DFT results

RbAuS in Cmcm by GGA-PBEsol -> polycrystalline shear modulus in the Voigt-Reuss-Hill approximation 7.26 GPa, Young's modulus (Voigt–Reuss–Hill average) 18.81 GPa, ν_VRH 0.296, polycrystalline P-wave velocity 2.055 km/s, transverse acoustic velocity vT in polycrystalline form 1.107 km/s
Ba2AlGa3O8 in P1 by r²SCAN -> polycrystalline shear modulus in the Voigt-Reuss-Hill approximation 36.61 GPa, Young's modulus (Voigt–Reuss–Hill average) 95.28 GPa, frequency of the highest optical mode at Γ in the computed cell 850.9 cm-1, ν_VRH 0.301, polycrystalline P-wave velocity 5.154 km/s, transverse acoustic velocity vT in polycrystalline form 2.748 km/s
AlGa2LaO6 in R-3 by SevenNet-0 (machine-learned potential) -> polycrystalline shear modulus in the Voigt-Reuss-Hill approximation 58.40 GPa, Young's modulus (Voigt–Reuss–Hill average) 153.8 GPa, stiffness matrix element C11 263.3 GPa, stiffness matrix element C12 101.7 GPa, stiffness matrix element C13 71.92 GPa, stiffness matrix element C33 247.6 GPa
Ag3K3P2 in R-3m by MACE-MPA-0 (machine-learned potential) -> polycrystalline shear modulus in the Voigt-Reuss-Hill approximation 8.15 GPa, Young's modulus (Voigt–Reuss–Hill average) 21.92 GPa, stiffness matrix element C11 38.83 GPa, stiffness matrix element C12 11.72 GPa, stiffness matrix element C13 16.47 GPa, stiffness matrix element C33 48.95 GPa
Br2FHSr2 in P-4m2 by PET-MAD-S 1.6 (machine-learned potential) -> polycrystalline shear modulus in the Voigt-Reuss-Hill approximation 21.50 GPa, Young's modulus (Voigt–Reuss–Hill average) 54.40 GPa, stiffness matrix element C11 75.74 GPa, stiffness matrix element C12 25.61 GPa, stiffness matrix element C13 30.64 GPa, stiffness matrix element C33 39.23 GPa
ordered Ta0.25Nb0.75Co in I4mm by SevenNet-l3i5 (machine-learned potential) (remark: doubtful: it relaxed to a cell whose proportions differ from the given one's by over 8%) -> polycrystalline shear modulus in the Voigt-Reuss-Hill approximation 49.46 GPa, Young's modulus (Voigt–Reuss–Hill average) 139.7 GPa, stiffness matrix element C11 355.4 GPa, stiffness matrix element C12 159.1 GPa, stiffness matrix element C13 244.3 GPa, stiffness matrix element C33 479.0 GPa
SrCaAuBi in F-43m by N12 -> polycrystalline shear modulus in the Voigt-Reuss-Hill approximation 22.58 GPa, Young's modulus (Voigt–Reuss–Hill average) 57.00 GPa, stiffness matrix element C11 79.57 GPa, stiffness matrix element C12 20.10 GPa, stiffness matrix element C44 18.76 GPa, ν_VRH 0.262
ordered Na0.25Li0.75TaO3 in Im-3 by SevenNet-l3i5 (machine-learned potential) -> polycrystalline shear modulus in the Voigt-Reuss-Hill approximation 94.56 GPa, Young's modulus (Voigt–Reuss–Hill average) 227.9 GPa, stiffness matrix element C11 308.5 GPa, stiffness matrix element C12 38.94 GPa, stiffness matrix element C44 74.34 GPa, ν_VRH 0.205